DFT results

At the r²SCAN level, half-Heusler ErPtSb shows a volume of the conventional unit cell (12 atoms) of 278.4 Å³ and a volume per atom of 23.20 Å³.